According to DFT-PBEsol, WTiB<sub>3</sub> (Cmcm) has a unit cell volume of 184.4 Å³, a number of formula units Z of 4 and a volume per atom of 9.220 Å³.

According to optB88-vdW, CdF2 (Pnma) has a unit cell volume (12 atoms) of 149.0 Å³.

According to SOGGA, Zn<sub>2</sub>SrF<sub>6</sub> (P-31m) has a unit cell volume of 127.2 Å³ and a number of formula units Z of 1.

At the r2SCAN+D3(BJ) level, Hf<sub>2</sub>ZrS<sub>6</sub> (P-31m) shows a unit cell volume of 201.2 Å³, a number of formula units Z of 1 and a volume per atom of 22.35 Å³.

At the SevenNet-l3i5 (machine-learned potential) level, AlCuRu<sub>2</sub> (I-4m2) shows a unit cell volume (Z = 2) of 108.8 Å³.

At the DFT-PBEsol level, Nb<sub>2</sub>Hf<sub>2</sub>C<sub>3</sub> (C2/m) shows a unit cell volume of 183.7 Å³, a number of atoms in the cell of 14 and a volume per atom of 13.12 Å³.

At the DFT-r2SCAN level, Al<sub>3</sub>Nb (I4/mmm) shows a unit cell volume of 251.0 Å³ and a number of atoms in the cell of 16.

According to DFT-r2SCAN, L12 SnPt<sub>3</sub> has a unit cell volume (4 atoms) of 65.22 Å³.

According to DFT-r2SCAN, AlMgRb<sub>2</sub>Ge<sub>2</sub> (P-4m2) has a unit cell volume (6 atoms) of 173.9 Å³ and a volume per atom of 28.99 Å³.

According to DFT-r2SCAN, AuCs<sub>3</sub>I<sub>2</sub> (P-3m1) has a unit cell volume of 332.0 Å³, a number of formula units Z of 1 and a volume per atom of 55.34 Å³.

According to PBE+D3(BJ), BiSb<sub>3</sub>SeTe<sub>5</sub> (R3m) has a unit cell volume (hexagonal axes, 30 atoms) of 931.4 Å³.

According to PBE0, Ca18Mg5PtO24 (P-1) has a unit cell volume of 616.8 Å³ and a number of atoms in the cell of 48.

According to DFT-r2SCAN, Zn<sub>3</sub>N<sub>2</sub> (R-3m) has a unit cell volume (hexagonal axes, Z = 9) of 582.3 Å³ and a volume per atom of 12.94 Å³.

At the PET-OMAD-S+D3(BJ) (machine-learned potential) level, LaLiNBr (R3m) shows a unit cell volume (hexagonal axes, 12 atoms) of 243.0 Å³ and a volume per atom of 20.25 Å³.

At the DFT-r2SCAN level, Re<sub>2</sub>WN<sub>3</sub> (P4/mmm) shows a unit cell volume (Z = 1) of 66.78 Å³.

According to DFT-r2SCAN, AgNO<sub>3</sub> (R-3c) has a unit cell volume (hexagonal axes) of 278.7 Å³ and a number of atoms in the cell of 30.

According to DFT-r2SCAN, NbZr<sub>2</sub>H<sub>2</sub> (I4/mmm) has a unit cell volume of 139.3 Å³, a number of formula units Z of 2 and a volume per atom of 13.93 Å³.

At the PET-OMat-S (machine-learned potential) level, La2Al4SnSi3 (Amm2) (remark: doubtful: it relaxed to a cell whose proportions differ from the given one's by over 8%) shows a unit cell volume of 420.8 Å³, a number of formula units Z of 2 and a volume per atom of 21.04 Å³.

According to DFT-r2SCAN, TiMgAc<sub>2</sub>O<sub>6</sub> (C2/m) has a unit cell volume (Z = 2) of 253.8 Å³ and a volume per atom of 12.69 Å³.

At the DFT (LDA) level, tetragonal BaO<sub>2</sub> shows a unit cell volume (6 atoms) of 93.11 Å³.

According to r2SCAN+D4, C<sub>4</sub>H<sub>4</sub>GaI<sub>3</sub>N<sub>2</sub> (P-1) has a unit cell volume of 549.8 Å³ and a number of atoms in the cell of 28.

According to DFT-HSE06, chalcopyrite GaAlAs2 (I-42d) has a unit cell volume (16 atoms) of 367.2 Å³.

According to DFT-HSE06, AlB2-type BaGa2 (P6/mmm) has a unit cell volume of 87.81 Å³, a number of atoms in the cell of 3 and a volume per atom of 29.27 Å³.

According to DFT (LDA), PbGe4Si7 (Cm) has a unit cell volume of 514.0 Å³ and a number of formula units Z of 2.

According to DFT-r2SCAN, Ga<sub>2</sub>Ni<sub>3</sub>Zr (P6<sub>3</sub>/mmc) has a unit cell volume of 162.7 Å³ and a number of formula units Z of 2.

According to DFT-r2SCAN, NaBaYB<sub>2</sub>O<sub>6</sub> (R-3) has a unit cell volume (hexagonal axes, 66 atoms) of 889.0 Å³ and a volume per atom of 13.47 Å³.

According to BEEF-vdW, AuCu3-type Pt<sub>3</sub>Lu has a unit cell volume (4 atoms) of 69.56 Å³.

At the r2SCAN+rVV10 level, Ag2ZnSnS3 (Pm) shows a unit cell volume of 1427 Å³, a number of atoms in the cell of 70 and a volume per atom of 20.39 Å³.

According to DFT-r2SCAN, Li<sub>2</sub>GeF<sub>6</sub> (P321) has a unit cell volume of 277.0 Å³, a number of formula units Z of 3 and a volume per atom of 10.26 Å³.

According to DFT-r2SCAN, HgNa<sub>2</sub>Cl<sub>4</sub> (Imma) has a unit cell volume of 711.5 Å³ and a number of atoms in the cell of 28.

According to DFT-r2SCAN, Ga<sub>9</sub>Co<sub>2</sub>La (P6/mmm) has a unit cell volume (Z = 1) of 202.3 Å³.

At the PET-OMat-S (machine-learned potential) level, InAu<sub>2</sub>Ba (R-3m) shows a unit cell volume (hexagonal axes) of 343.6 Å³, a number of formula units Z of 3 and a volume per atom of 28.64 Å³.